Calculated properties

At the r²SCAN+U level, In2VO5 (Cmcm, orthorhombic) shows a separation of the two highest valence bands in the VBM spin channel of 0.00 eV. According to r²SCAN+rVV10, RbLiNpCl6 (P-31c, trigonal) has a separation of the two highest valence bands in the VBM spin channel of 0.00 eV and an energy spacing ΔE between the α- and β-spin valence-band tops of 1.17 eV. At the r²SCAN+rVV10 level, Cs2CuMoS4 (Fddd, orthorhombic) shows a separation of the two highest valence bands in the VBM spin channel of 0.02 eV. At the r2SCAN meta-GGA level, triiron tetraselenide (I41, tetragonal) shows a separation of the two highest valence bands in the VBM spin channel of 0.09 eV. At the r²SCAN+U level, Ba2CaCr2O6 (I4/mmm, tetragonal) shows a separation of the two highest valence bands in the VBM spin channel of 0.07 eV. At the r²SCAN+U+rVV10 level, CsCo2ScCl8 (C2/m, monoclinic) shows a separation of the two highest valence bands in the VBM spin channel of 0.00 eV. At the r²SCAN+U level, CoMn(PO4)2 (P21/m, monoclinic) shows a separation of the two highest valence bands in the VBM spin channel of 0.02 eV. According to r²SCAN+rVV10, copper(II) bromide (C2/m, monoclinic) has a separation of the two highest valence bands in the VBM spin channel of 0.09 eV. At the r²SCAN+U level, Li3Mn2CrO6 (C2/m) shows a separation of the two highest valence bands in the VBM spin channel of 0.06 eV. According to r²SCAN+U, LiMn2O2(SO4)2 (P1, triclinic) has a separation of the two highest valence bands in the VBM spin channel of 0.10 eV. According to r²SCAN+U, BaTi3(BO3)4 (C2, monoclinic) has a separation of the two highest valence bands in the VBM spin channel of 0.00 eV. According to r²SCAN+U, CaNi2(PO4)2 (C2/c, monoclinic) has a separation of the two highest valence bands in the VBM spin channel of 0.01 eV. According to r²SCAN+U, CrZrF6 (I4/mmm) has a separation of the two highest valence bands in the VBM spin channel of 1.14 eV. At the r2SCAN meta-GGA level, NaSrMnH6 (F-43m, cubic) shows a separation of the two highest valence bands in the VBM spin channel of 1.30 eV. According to r²SCAN+U, Mn3O4F2 (Cm) has a separation of the two highest valence bands in the VBM spin channel of 0.08 eV. At the r²SCAN+U level, KFeHBP2O9 (P-1, triclinic) shows a separation of the two highest valence bands in the VBM spin channel of 0.01 eV.